First-principles data

Task: estimate the LDA result for Pt$_2$CuGa (space group Fm-3m).
Answer: unit cell volume (Z = 4) 216.1 Å³

Q: What does r²SCAN give for RhCuB (space group Fdd2)?
A: The unit cell volume (Z = 16) is 543.4 Å³.

Q: What does GGA-PBE give for Cs$_2$LiInCl$_6$ (space group Fm-3m)?
A: The unit cell volume (Z = 4) is 1147 Å³ and the volume per atom is 28.67 Å³.

Q: What does GGA-PBE give for SrNi2As2 (space group I4/mmm)?
A: The unit cell volume is 183.7 Å³ and the number of atoms in the cell is 10.

Task: estimate the HSE06 result for RaSrCu4O8 (space group Cmmm).
Answer: unit cell volume (Z = 2) 428.1 Å³

Task: estimate the r²SCAN result for MoRh$_3$Al$_2$ (space group P4/mmm).
Answer: unit cell volume 81.73 Å³ and number of formula units Z 1

Task: estimate the r2SCAN+rVV10 result for PdPtTe$_2$O$_6$ (space group P-1).
Answer: unit cell volume (Z = 1) 153.5 Å³

Q: What does PET-OMat-S (machine-learned potential) give for Rh4NiAl5 (space group P4/mmm)?
A: The unit cell volume (10 atoms) is 132.3 Å³.

Task: estimate the MS-PBEl result for Al$_2$Se$_5$ (space group I4/m).
Answer: unit cell volume (Z = 2) 371.5 Å³

Q: What does r2SCAN+U give for CaYF$_5$ (space group P2$_1$/c)?
A: The unit cell volume (28 atoms) is 363.7 Å³ and the volume per atom is 12.99 Å³.

Task: estimate the MACE-MPA-0 (machine-learned potential) result for Mo$_2$Co$_3$Ni$_3$ (space group Pmmm).
Answer: unit cell volume (8 atoms) 93.89 Å³

Task: estimate the GGA-PBEsol result for WSe$_3$ (space group P4/nmm).
Answer: unit cell volume (Z = 2) 267.8 Å³

Q: What does PET-MAD-S 1.6 (machine-learned potential) give for BaSiF$_6$ (space group Fm-3m)?
A: The unit cell volume (32 atoms) is 631.3 Å³.

Task: estimate the r²SCAN result for RhCu$_2$Al (space group P4/mmm).
Answer: unit cell volume 50.10 Å³ and number of formula units Z 1

Q: What does r2SCAN+rVV10 give for Hf$_4$N$_3$Cl$_2$ (space group R3m)?
A: The unit cell volume (hexagonal axes) is 392.3 Å³ and the number of atoms in the cell is 27.

Q: What does GGA-PBEsol give for HfSnO$_4$ (space group P2$_1$/m)?
A: The unit cell volume is 137.0 Å³ and the number of atoms in the cell is 12.

Q: What does LDA give for Zn$_4$CuGaO$_6$ (space group P2/m)?
A: The unit cell volume (12 atoms) is 113.2 Å³ and the volume per atom is 9.429 Å³.

Task: estimate the GGA-PBEsol result for Pd$_7$Ni$_5$ (space group C2/m).
Answer: unit cell volume (24 atoms) 311.6 Å³ and volume per atom 12.98 Å³

Q: What does GGA-PBEsol give for AgCuSn2 (space group P-3m1)?
A: The unit cell volume is 81.46 Å³ and the number of formula units Z is 1.

Q: What does r²SCAN give for V$_2$W$_4$O$_{17}$ (space group C2/m)?
A: The unit cell volume is 713.9 Å³ and the number of atoms in the cell is 46.

Q: What does GGA-PBEsol give for HfTa2MoC3 (space group R3m)?
A: The unit cell volume (hexagonal axes) is 255.1 Å³, the number of atoms in the cell is 21 and the volume per atom is 12.15 Å³.

Q: What does r²SCAN give for Cu2Mg10Zn13Te24 (space group Pm)?
A: The unit cell volume (49 atoms) is 1460 Å³.

Q: What does r²SCAN give for Pd$_4$ZnO$_8$ (space group R-3m)?
A: The unit cell volume (hexagonal axes, 39 atoms) is 486.2 Å³.

Q: What does r²SCAN give for TiMoRe2 (space group Fm-3m)?
A: The unit cell volume is 241.0 Å³ and the number of formula units Z is 4.